With DFT (r2SCAN), we obtain for SnO(SeO3) (space group Ima2) (at 300 K) a cubic forces at classical thermal displacements percent of harmonic of 14.
With r²SCAN+rVV10, we obtain for CsNdZnTe₃ (space group Cmcm, no. 63) (temperature: 300 K) a cubic forces at classical thermal displacements percent of harmonic of 22, a four phonon percent of heat carrying phonons scattering of 11 and a tunnelling percent of conductivity of 10.
With r²SCAN+rVV10, we obtain for CeBiOS₂ (space group P4/nmm, no. 129) (temperature: 300 K) a cubic forces at classical thermal displacements percent of harmonic of 19, a four phonon percent of heat carrying phonons scattering of 9 and a tunnelling percent of conductivity of 11.
With r²SCAN+U, we obtain for BaFeRhO₆ (space group P312, no. 149) (temperature: 300 K) a cubic forces at classical thermal displacements percent of harmonic of 16, a four phonon percent of heat carrying phonons scattering of 7 and a tunnelling percent of conductivity of 4.
With DFT (r2SCAN), we obtain for AgScSnS4 (space group Imma) (at 600 K) a cubic forces at classical thermal displacements percent of harmonic of 29, a four phonon percent of heat carrying phonons scattering of 18 and a tunnelling percent of conductivity of 26.
Calculations on Na₄P₂S₆ (space group C2/m, no. 12) (temperature: 300 K) with DFT (r2SCAN) yield a cubic forces at classical thermal displacements percent of harmonic of 18, a four phonon percent of heat carrying phonons scattering of 13 and a tunnelling percent of conductivity of 17.
With DFT (r2SCAN), we obtain for ThGeO4 (space group I41/amd) (at 600 K) a cubic forces at classical thermal displacements percent of harmonic of 20, a four phonon percent of heat carrying phonons scattering of 8 and a tunnelling percent of conductivity of 8.
With r²SCAN+rVV10, we obtain for Sr2AuAs (space group Fm-3m) (at 300 K) a cubic forces at classical thermal displacements percent of harmonic of 22, a four phonon percent of heat carrying phonons scattering of 11 and a tunnelling percent of conductivity of 10.
With DFT (r2SCAN), we obtain for AgCuCr₄Se₈ (space group F-43m, no. 216) (temperature: 300 K) a cubic forces at classical thermal displacements percent of harmonic of 20, a four phonon percent of heat carrying phonons scattering of 7 and a tunnelling percent of conductivity of 3.
With r²SCAN+rVV10, we obtain for GeAsP (space group P2₁, no. 4) (temperature: 300 K) a cubic forces at classical thermal displacements percent of harmonic of 15, a four phonon percent of heat carrying phonons scattering of 5 and a tunnelling percent of conductivity of 0.00.
Calculations on Zn₂CoO₄ (space group P4₁22, no. 91) (temperature: 300 K) with r²SCAN+U yield a cubic forces at classical thermal displacements percent of harmonic of 16, a four phonon percent of heat carrying phonons scattering of 5 and a tunnelling percent of conductivity of 4.
With r²SCAN+rVV10, we obtain for BiSbTe₃ (space group P2/m, no. 10) (temperature: 300 K) a cubic forces at classical thermal displacements percent of harmonic of 20, a four phonon percent of heat carrying phonons scattering of 7 and a tunnelling percent of conductivity of 10.